Calculated properties

| compound | space group | functional | remark | result |
|---|---|---|---|---|
| NbPbAs | P4/nmm | HSE06 | - | unit-cell volume (6 atoms) 125.1 Å³; volume per atom 20.85 Å³ |
| Ba$_{2}$MgCd$_{3}$Ge$_{4}$ | C222 | HISS | - | unit cell volume 494.2 Å³; number of atoms in the cell 20 |
| α-As2Te3 | C2/m | r2SCAN+D3(BJ) | - | volume of the conventional unit cell 580.2 Å³; number of formula units Z 4 |
| SnGeSeTe | Amm2 | PBEsol | - | cell volume V 629.1 Å³; number of formula units Z 6; volume per atom 26.21 Å³ |
| cadmium diarsenide | P$\bar{3}$m1 | PBEsol | - | volume of the unit cell (Z = 1) 64.00 Å³; volume per atom 21.33 Å³ |
| MnP-type palladium monosilicide | Pnma | r2SCAN+rVV10+SOC | - | cell volume (Z = 4) 117.1 Å³; volume per atom 14.64 Å³ |
| Li$_{8}$Rh$_{4}$Al$_{3}$Ga | P$\bar{4}$3m | LAK | - | unit-cell volume 217.7 Å³; number of formula units Z 1; volume per atom 13.61 Å³ |
| IrNiP | P4/nmm | r2SCAN | - | unit cell volume 72.41 Å³; number of formula units Z 2; volume per atom 12.07 Å³ |
| MnIr$_{2}$Al$_{3}$ | P4/mmm | r2SCAN+rVV10 | - | unit-cell volume 80.56 Å³; number of atoms in the cell 6; volume per atom 13.43 Å³ |
| ZnSiS$_{3}$ | R3c | PBE | - | volume of the conventional unit cell (hexagonal axes) 519.7 Å³; number of formula units Z 6 |
| TlYNbO$_{2}$ | P1 | r2SCAN | - | unit-cell volume (80 atoms) 1454 Å³; volume per atom 18.17 Å³ |
| ScAuGa | P$\bar{6}$m2 | PBEsol | - | unit cell volume 53.68 Å³; number of formula units Z 1; volume per atom 17.89 Å³ |
| TiNb2Mn3 | P4/mmm | r2SCAN | - | volume of the unit cell 83.11 Å³; number of atoms in the cell 6; volume per atom 13.85 Å³ |
| Pt$_{2}$Ni$_{2}$Cu$_{3}$Ru | I4mm | r2SCAN | doubtful | cell volume V 203.0 Å³; number of formula units Z 2 |
| Hg6B8O15 | Cmcm | r2SCAN+rVV10 | - | unit cell volume 1447 Å³; number of atoms in the cell 116; volume per atom 12.47 Å³ |
| HfBi | P2$_{1}$3 | mBEEF | - | unit cell volume (8 atoms) 184.6 Å³ |
| CoAg$_{2}$Cu$_{5}$ | P3m1 | PBE | - | unit cell volume (Z = 1) 107.9 Å³ |
| chalcopyrite-type zinc silicon phosphide | - | PBEsol | - | cell volume V 299.7 Å³; number of atoms in the cell 16; volume per atom 18.73 Å³ |
| Al2WTe4 | P422 | r2SCAN+rVV10 | - | cell volume 417.2 Å³; number of atoms in the cell 14; volume per atom 29.80 Å³ |
| BaLiCuAs$_{2}$ | P4/nmm | HSE06 | - | volume of the unit cell 209.1 Å³; number of atoms in the cell 10 |
| CeIrSi$_{2}$ | Cmcm | r2SCAN | - | volume of the unit cell (16 atoms) 296.6 Å³; volume per atom 18.54 Å³ |
| Hf$_{2}$PtS$_{2}$Se$_{4}$ | Cm | r2SCAN+D3(BJ) | - | unit cell volume 417.6 Å³; number of atoms in the cell 18 |
| AgPt | P4/mmm | rSCAN | - | cell volume V 32.36 Å³; number of formula units Z 1 |
| Zr$_{5}$Ag | P4/mmm | PBEsol | - | conventional cell volume 127.6 Å³; number of atoms in the cell 6 |